LAK run on Hf2Au4Cd3 (P-3m1, #164) (remark: doubtful: it includes the strain energy of another functional's geometry) finished: formation energy from the elements = -0.22 eV/atom
DFT (r2SCAN) run on CoSbS (Pbca, #61), at 600 kelvin finished: third-order anharmonic force in classically sampled thermal configurations as a percent of the harmonic force = 19, four-phonon share of heat-carrying phonon scattering in per cent = 4, percent of lattice heat conduction due to interband phonon tunneling = 2